Formula; Space group; System; Theory; Remark; Result
WP₄; No. 15; -; r²SCAN; metallic, and in good metals electrons carry most of the heat; "Pugh's ductility index (B/G) 1.43; longitudinal sound velocity vL 6.84 km/s; transverse wave speed cT 4.11 km/s; average sound velocity 4.55 km/s; Debye characteristic temperature 534 K; minimum lattice thermal conductivity 1.3 W m-1 K-1"
Cs₄BaCa₃F₁₂; No. 229; -; r²SCAN; -; "E_hull 38 meV atom⁻¹; atomization energy per atom 4.76 eV/atom; crystallographic density Dx 4.19 g/cm³"
Be2Si2AsP3; C2; -; r2SCAN with spin–orbit coupling; -; "undoped electrical conductivity over relaxation time along the best-conducting direction at 600 K 3.5e-05 ×10¹⁸ per Ω m s; undoped electrical conductivity over relaxation time along the best-conducting direction at 900 K 0.0041 ×10¹⁸ per Ω m s; undoped electrical conductivity over relaxation time along the second principal axis at 600 K 2.5e-05 ×10¹⁸ per Ω m s; undoped electrical conductivity over relaxation time along the second principal axis at 900 K 0.0034 ×10¹⁸ per Ω m s; smallest eigenvalue of the σ/τ tensor at zero doping and 600 K 2.3e-05 ×10¹⁸ per Ω m s; smallest eigenvalue of the σ/τ tensor at zero doping and 900 K 0.0032 ×10¹⁸ per Ω m s"
C₁₇H₂₀Br₂O; No. 4; -; r2SCAN+rVV10; -; "C 2p orbital occupancy per atom 2.8; centre of gravity of the occupied C 2p states with respect to the top of the valence band -4.91 eV; H 1s orbital occupancy per atom 0.7; centre of gravity of the occupied H 1s states with respect to the top of the valence band -5.22 eV; O 2p orbital occupancy per atom 4.5; centre of gravity of the occupied O 2p states with respect to the top of the valence band -4.17 eV"
BiAsO4; I41/a; -; PET-MAD-S 1.6 (machine-learned potential); -; frequency of the lowest Γ-point optical mode (negative values denote imaginary frequencies) 78.67 cm^-1
Sn₂GeAsP₂; No. 42; -; r²SCAN; -; "EFG tensor eigenvalue Vzz for As -4.34 ×10²¹ V/m²; As-site field-gradient asymmetry parameter 0.95; magnitude of e²qQ/h at the As site 32.6 MHz; highest As NQR frequency 18.6 MHz; EFG tensor eigenvalue Vzz for P -1.93 ×10²¹ V/m²; P-site field-gradient asymmetry parameter 0.56"
sodium pyrosulfate (Na₂S₂O₇); No. 2; holes; r2SCAN with spin–orbit coupling; The holes are so heavy that they may hop rather than move in bands, which the calculation assumes; "thermopower at 600 K for a doping level of 1e+18 cm⁻³ 778 μV/K; thermopower at 600 K for a doping level of 1e+19 cm⁻³ 580 μV/K; thermopower at 600 K for a doping level of 1e+20 cm⁻³ 381 μV/K; thermopower at 600 K for a doping level of 1e+21 cm⁻³ 182 μV/K"
YBiO₄; No. 13; H at an interstitial site (Hᵢ); r2SCAN with HSE06 band edges; -; charge-state transition level (+1/0) under the CBM 0.01 eV
copper(II) orthovanadate (Cu₃V₂O₈); No. 14; vanadium-site Ta (Ta(V)), sublattice concentration 1/4; HSE06; "not the ground state; doubtful: it includes the strain energy of another functional's geometry"; energy of substitution -1.1 eV
In0.625Ga0.375P/GaAs0.5P0.5 on GaAs(001); -; -; HSE06 with spin–orbit coupling; -; "conduction band offset ΔEc (positive if lower in In₀.₆₂₅Ga₀.₃₇₅P) 0.247 eV; valence band offset ΔEv (positive if lower in GaAs₀.₅P₀.₅) -0.258 eV; calculated Eg(In₀.₆₂₅Ga₀.₃₇₅P) 1.745 eV; calculated Eg(GaAs₀.₅P₀.₅) 1.734 eV"
Bi₂Se₂S; No. 62; Se-site N (N(Se)), 4c site (0.22, 0.25, 0.3); r2SCAN+rVV10 with HSE06 band edges; -; "charge-state transition level (+1/-1) referenced to the VBM 0.23 eV; charge-state transition level (+1/-1) under the CBM 1.31 eV"
Li₂Pb₂PSb; No. 160; -; AM05; -; frequency of the lowest Γ-point optical mode (negative values denote imaginary frequencies) 22.39 cm^-1
TlPd₂S₃; No. 166; -; r²SCAN; -; "minimum Pd–S interatomic distance 2.35 angstrom; minimum Tl–Pd interatomic distance 3.14 angstrom"
PdCuAu; No. 107; -; r²SCAN; -; "EFG tensor eigenvalue Vzz for Pd 1.36 ×10²¹ V/m²; Pd-site field-gradient asymmetry parameter 0.00; magnitude of e²qQ/h at the Pd site 21.7 MHz; highest Pd NQR frequency 6.50 MHz; EFG tensor eigenvalue Vzz for Cu -0.44 ×10²¹ V/m²; Cu-site field-gradient asymmetry parameter 0.00"
K₄CdV₅O₁₅Cl; No. 75; -; r²SCAN; -; "dimensionless Fröhlich coupling strength for electrons 14.2; hole polaron coupling constant (Froehlich alpha) 12.1; average LO phonon energy 36 meV"
lithium borohydride phase III; -; -; r²SCAN; -; calculated minimum vertical gap between the valence and conduction bands 6.69 eV